Simulation summary

1. NiSbV (P4/nmm, No. 129): r²SCAN mean Bader basin volume (V) 11.1 Å³, mean Bader basin volume (Ni) 13.8 Å³, mean Bader basin volume (Sb) 21.8 Å³
2. Al$_3$Ir$_2$La (C2/m, No. 12): r²SCAN mean Bader basin volume (La) 20.8 Å³, mean Bader basin volume (Ir) 33.8 Å³, mean Bader basin volume (Al) 7.4 Å³
3. MnP-type FeAs (Pnma): r²SCAN mean Bader basin volume (Fe) 10.7 Å³, mean Bader basin volume (As) 17.3 Å³
4. normal spinel magnesium indium sulfide: r²SCAN mean Bader basin volume (Mg) 6.7 Å³, mean Bader basin volume (In) 14.9 Å³, mean Bader basin volume (S) 30.3 Å³
5. Ge$_2$IrY$_6$ (P$\bar{6}$2m, No. 189): r²SCAN mean Bader basin volume (Y) 18.6 Å³, mean Bader basin volume (Ir) 41.9 Å³, mean Bader basin volume (Ge) 37.5 Å³
6. Zn2Br3Cl (Pmm2): r2SCAN+rVV10 mean Bader basin volume (Zn) 13.3 Å³, mean Bader basin volume (Br) 34.8 Å³, mean Bader basin volume (Cl) 30.2 Å³
7. PbSnTe$_2$ (R$\bar{3}$m, No. 166): r2SCAN+rVV10 mean Bader basin volume (Pb) 27.8 Å³, mean Bader basin volume (Sn) 25.8 Å³, mean Bader basin volume (Te) 39.1 Å³
8. C$_5$H$_6$ClN$_3$O$_2$ (P$\bar{1}$, No. 2): r2SCAN+rVV10 mean Bader basin volume (C) 8.0 Å³, mean Bader basin volume (H) 6.2 Å³, mean Bader basin volume (O) 15.5 Å³, mean Bader basin volume (N) 11.1 Å³, mean Bader basin volume (Cl) 26.4 Å³
9. Ti$_7$Zn$_3$ (C2/m, No. 12): r²SCAN mean Bader basin volume (Ti) 14.3 Å³, mean Bader basin volume (Zn) 20.4 Å³
10. NbPd$_2$Rh$_2$ (Cmcm, No. 63): r²SCAN mean Bader basin volume (Nb) 12.2 Å³, mean Bader basin volume (Rh) 15.5 Å³, mean Bader basin volume (Pd) 15.5 Å³
11. Ag$_2$HfI$_8$ (C2/m, No. 12): r2SCAN+rVV10 mean Bader basin volume (Ag) 21.8 Å³, mean Bader basin volume (Hf) 14.2 Å³, mean Bader basin volume (I) 45.9 Å³
12. Fe$_4$V$_3$WZr$_4$ (Amm2, No. 38): r²SCAN mean Bader basin volume (Zr) 15.1 Å³, mean Bader basin volume (V) 13.9 Å³, mean Bader basin volume (W) 23.1 Å³, mean Bader basin volume (Fe) 16.9 Å³